{"compound": "Bi6PoTe2", "space_group": "#164", "method": "HSE06, intrinsic part, bands filled at 300 K", "intrinsic spin Hall conductivity calculated with HSE06 [ħ/e S/cm]": 891, "SHC for spin along the spin-current direction (HSE06) [ħ/e S/cm]": 108}